{"formula": "orthorhombic LiBOF2", "sg": "C2221", "xc": "rev-vdW-DF2", "net moment [μB/formula unit]": 0.00}
{"formula": "tetragonal lithium hexafluorotitanate", "sg": "P42/mnm", "xc": "r2SCAN+U", "magnetic moment per formula unit [μB]": 0.00}
{"formula": "rhombohedral MnFe2Zn4", "sg": "R-3m", "xc": "GAM", "remark": "another spin order may be lower", "total spin moment [μB/formula unit]": 9.17}
{"formula": "tetragonal PdSnGe", "sg": "P4/nmm", "xc": "DFT-r2SCAN", "net moment per formula unit [μB]": 0.00}
{"formula": "cubic Zr3Al", "sg": "Pm-3m", "xc": "HSEsol", "total magnetic moment [μB per formula unit]": 0.00}
{"formula": "hexagonal Pb3CdI8", "sg": "P63mc", "xc": "HSE06+D3", "net moment per formula unit [μB]": 0.00}
{"formula": "orthorhombic Li2MgH4", "sg": "Imma", "xc": "DFT-r2SCAN", "net moment per formula unit [μB]": 0.00}
{"formula": "YPt2B2C", "sg": "I4/mmm", "xc": "DFT-r2SCAN", "net magnetic moment [μB/formula unit]": 0.00}